compound & space group & case & method & H⁺ formation energy at the hydrogen donor level [eV] \\
\hline
orthorhombic Rb$_2$LiAsO$_4$ & Cmc2$_1$ & H at an interstitial site (H$_\text{i}$) & derived from HSE06, and from the study of a defect (r²SCAN, against HSE06's band edges) & 1.96 \\